Calculated properties

Calculations on Ni7Si2 (P-31m) with DFT-r2SCAN yield a unit-cell volume of 375.1 Å³, a number of atoms in the cell of 36 and a volume per atom of 10.42 Å³. With vdW-DF3-opt2, we obtain for RbPb2I2Br3 (I-42m) a unit-cell volume (32 atoms) of 1105 Å³. With r2SCAN+rVV10, we obtain for CaGa2Br6 (R3) a unit-cell volume (hexagonal axes, 27 atoms) of 862.4 Å³. Calculations on CaHf4TiCo4NiSb6 (P3m1) with DFT-r2SCAN yield a unit-cell volume (17 atoms) of 333.4 Å³. With DFT-PBEsol, we obtain for calcite (CaCO3) a unit-cell volume (hexagonal axes, Z = 6) of 365.9 Å³. Calculations on ZnGa2SiO6 (Cmcm) with DFT-r2SCAN yield a unit-cell volume of 803.2 Å³ and a number of formula units Z of 8. With DFT-r2SCAN, we obtain for CaMnTiN3 (Pmmn) a unit-cell volume of 895.7 Å³ and a number of atoms in the cell of 72. Calculations on Mo3AlNi2 (P3m1) with PET-OMat-S (machine-learned potential) yield a unit-cell volume of 84.92 Å³ and a number of atoms in the cell of 6. Calculations on ordered Al1.5Ga0.5S2Te (Cm) with DFT-r2SCAN yield a unit-cell volume (20 atoms) of 517.3 Å³. Calculations on Mn2CoAu (P4/mmm) with DFT-r2SCAN yield a unit-cell volume (4 atoms) of 56.96 Å³. With DFT-PBE, we obtain for HfZrTiN3 (P3m1) a unit-cell volume of 67.59 Å³, a number of atoms in the cell of 6 and a volume per atom of 11.26 Å³. Calculations on ZrAuIn2 (P4/mmm) with PET-OMat-S (machine-learned potential) yield a unit-cell volume of 84.05 Å³, a number of atoms in the cell of 4 and a volume per atom of 21.01 Å³. With DFT-PBEsol, we obtain for InBNAs (R3m) a unit-cell volume (hexagonal axes) of 177.2 Å³, a number of formula units Z of 3 and a volume per atom of 14.77 Å³. With HSEsol, we obtain for MgAl2Se4 (R-3m) a unit-cell volume (hexagonal axes) of 504.2 Å³ and a number of atoms in the cell of 21. With DFT-r2SCAN, we obtain for BaCuZnAs2 (Cccm) a unit-cell volume of 437.6 Å³ and a number of atoms in the cell of 20. Calculations on ZrAuAg2 (I-4m2) with DFT-PBEsol yield a unit-cell volume (8 atoms) of 142.5 Å³. With DFT-r2SCAN, we obtain for AgCuS (Cmcm) a unit-cell volume of 221.5 Å³ and a number of atoms in the cell of 12. With DFT-r2SCAN, we obtain for Na2ZrSO6 (R-3) a unit-cell volume (hexagonal axes, 30 atoms) of 305.5 Å³. Calculations on Nb5Ru (P4/mmm) with AM05 yield a unit-cell volume (6 atoms) of 101.3 Å³. Calculations on SrPbHf2Se6 (Amm2) with DFT-PBEsol yield a unit-cell volume (20 atoms) of 527.3 Å³. Calculations on ordered PdTe1.5Se0.5 (P6_3mc) with DFT-r2SCAN yield a unit-cell volume of 578.9 Å³ and a number of atoms in the cell of 24. Calculations on Y2Pd2O5 (P4_2/m) with SevenNet-0 (machine-learned potential) yield a unit-cell volume of 231.1 Å³ and a number of formula units Z of 2. Calculations on TaSi2C3 (P3m1) with MACE-MPA-0 (machine-learned potential) yield a unit-cell volume of 142.2 Å³ and a number of atoms in the cell of 12. With DFT-PBEsol, we obtain for rocksalt ScP (Fm-3m) a unit-cell volume (Z = 4) of 144.7 Å³.